First-principles data

Within DFT-r2SCAN, AgScSe2 (P-3m1) is found to have a G of 22 GPa and an elastic modulus (E) of 59 GPa.
Within DFT-r2SCAN, Ba2AgScO4 (P4/mmm) (remark: without LO-TO splitting) is found to have an ω_max(Γ) of 609 cm-1.